Computed values

At the GW (G₀W₀@PBEsol) level, PbTiO3 (P4mm) (+1.5% biaxial strain in the (001) plane) shows a theoretical band gap of 3.40 eV.